Pt3Ga (I4/mcm); PET-OMat-S (machine-learned potential); unit cell volume (Z = 4) 245.7 Å³
In4BP2Sb3 (R3m); HISS; unit cell volume (hexagonal axes) 816.0 Å³; number of atoms in the cell 30
Mg2CdZn3O6 (P3m1); DFT-HSE06; unit cell volume 121.5 Å³; number of formula units Z 1; volume per atom 10.12 Å³
MgSb2S4 (C2/m); r2SCAN+rVV10; unit cell volume (14 atoms) 361.3 Å³; volume per atom 25.81 Å³